Simulation summary

When Ru3S8 (space group R-3) is calculated with r²SCAN, the volume is 16.6 Å³/atom.

When Ag2Zn2Ga3 (space group C2/m) is calculated with r²SCAN, the volume is 16.7 Å³/atom.